Calculated properties

* Ga4AlAsSb4 (Cm, no. 8), neutral antisite Sb on the Ga sublattice (site 2 of 4), pure-element reservoirs, 30-atom supercell: PET-OMAD-S (machine-learned potential) defect formation energy 1.38 eV
* garnet-type calcium scandium germanate, neutral Ca vacancy, Ca-rich growth conditions: r2SCAN defect formation energy 11.09 eV
* Pb8Sn2S5Se5 (P-1, no. 2), neutral antisite Sn on the Pb sublattice (site 4 of 4), pure-element reservoirs, 40-atom supercell: optB88-vdW (remark: doubtful: it includes the strain energy of another functional's geometry) defect formation energy 0.20 eV
* In2Ga3AlAs6 (Pmm2, no. 25), neutral antisite In on the Ga sublattice (site 2 of 2), pure-element reservoirs, 48-atom supercell: r²SCAN+rVV10 (remark: doubtful: it includes the strain energy of another functional's geometry) defect formation energy 0.14 eV
* Sc2Rh5SiB2 (P4/mbm, no. 127), neutral Si vacancy, Si-rich growth conditions: r2SCAN defect formation energy 2.27 eV
* K2NaAlP2 (Ibam, no. 72), neutral Na vacancy, Na-rich growth conditions: r²SCAN+rVV10 defect formation energy 1.72 eV
* ordered Hg0.25Cd0.75Te (P-43m, no. 215), neutral Te vacancy, Te-rich growth conditions: r²SCAN+rVV10 (remark: ends as Hg on Te's site beside a vacancy of Hg) defect formation energy 2.15 eV
* rutile SnO2 (P42/mnm), neutral O vacancy, O-rich: r2SCAN defect formation energy 4.55 eV